First-principles data

Compound; Symmetry; Theory; Result
CaCdAg4S4; C2/m; PET-OMAD-S+D3(BJ) (machine-learned potential); "volume of the conventional unit cell 373.6 Å³; number of atoms in the cell 20; volume per atom 18.68 Å³"
V4AlC2P; P-6m2, #187; PET-OMAD-S (machine-learned potential); "volume of the unit cell (8 atoms) 90.10 Å³; volume per atom 11.26 Å³"
CuBiF4; Cmmm, #65; r2SCAN meta-GGA; "unit cell volume 183.0 Å³; number of atoms in the cell 12"
La2EuO3I3; Pmmn, #59; r2SCAN meta-GGA; "unit-cell volume 488.3 Å³; number of formula units Z 2"
Zn2Pb; Fd-3m; DFT-LDA; "cell volume 451.6 Å³; number of atoms in the cell 24"
ScGaBr6; Fm-3m; MS2; "unit cell volume (Z = 4) 1111 Å³; volume per atom 34.72 Å³"
wurtzite gallium(III) nitride; P63mc, #186; Stillinger-Weber (force field); "unit-cell volume 45.93 Å³; number of formula units Z 2"
ScTaRh2; Fm-3m; r2SCAN meta-GGA; volume of the conventional unit cell (16 atoms) 259.4 Å³
La4IrO7; C2/m; SevenNet-0 (machine-learned potential); cell volume V (24 atoms) 377.3 Å³
Ba6PtGeBi; P-6, #174; r2SCAN meta-GGA; cell volume V (9 atoms) 350.5 Å³
VCoSi; R-3m, #166; r2SCAN-L; "cell volume (hexagonal axes) 241.7 Å³; number of atoms in the cell 18"
zinc metasilicate ilmenite; -; DFT (PBE); "volume of the conventional unit cell (hexagonal axes) 280.3 Å³; number of atoms in the cell 30; volume per atom 9.343 Å³"
KAuSe; Cmcm; BEEF-vdW; "volume of the conventional unit cell 391.8 Å³; number of atoms in the cell 12; volume per atom 32.65 Å³"
Ta4OsIr2Pd; P4/mmm, #123; r2SCAN meta-GGA; "unit cell volume 127.2 Å³; number of atoms in the cell 8"
Sc3InAl2N6; Amm2, #38; r2SCAN meta-GGA; cell volume V (Z = 2) 299.1 Å³
YPtHg; Pnma, #62; r2SCAN meta-GGA; "unit cell volume 258.8 Å³; number of atoms in the cell 12; volume per atom 21.57 Å³"
Sc3SiTe2; C2/m, #12; r2SCAN meta-GGA; "unit cell volume 574.3 Å³; number of atoms in the cell 24; volume per atom 23.93 Å³"
rock-salt zirconium monocarbide; Fm-3m, #225; DFT (PBEsol); "unit cell volume 101.8 Å³; number of formula units Z 4"
MnCrF7; Imma; r2SCAN+U; "volume of the unit cell 465.1 Å³; number of formula units Z 4"
BaAg2SiTe4; I-42m, #121; r2SCAN+rVV10; volume of the conventional unit cell (16 atoms) 503.4 Å³
GaAl3P2As2; Amm2, #38; SCAN; "unit-cell volume 344.6 Å³; number of formula units Z 2"
Hg3Zn3Se3STe2; Cm, #8; PET-OMat-S (machine-learned potential); volume of the conventional unit cell (24 atoms) 682.4 Å³
KNbO3 (potassium niobium oxide); Pm-3m, #221; r2SCAN meta-GGA; "cell volume V 63.80 Å³; number of formula units Z 1"
NaAg2ScCl6; R-3, #148; r2SCAN meta-GGA; unit cell volume (hexagonal axes, Z = 3) 718.4 Å³
Ti4MoSiB2; I4/mcm; r2SCAN meta-GGA; "cell volume V 422.1 Å³; number of formula units Z 4; volume per atom 13.19 Å³"
Mg4Zn2S4TeSe; Cm, #8; r2SCAN meta-GGA; "volume of the unit cell 568.9 Å³; number of atoms in the cell 24"
NbMo; Pm-3m; DFT (PBEsol); cell volume (Z = 1) 32.61 Å³
Ag2HgGeO4; Aem2; r2SCAN meta-GGA; conventional cell volume (Z = 4) 487.5 Å³
SnWS3Se; P3m1, #156; r2SCAN+rVV10; "volume of the unit cell 127.5 Å³; number of atoms in the cell 6"
TaV2C2; R-3m, #166; r2SCAN+SOC; "cell volume V (hexagonal axes) 165.9 Å³; number of formula units Z 3"
RuNi; P3m1; SevenNet-l3i5 (machine-learned potential); volume of the conventional unit cell (Z = 3) 76.42 Å³
ZrCl2 (zirconium dichloride); Pnma, #62; HSEsol; conventional cell volume (24 atoms) 572.6 Å³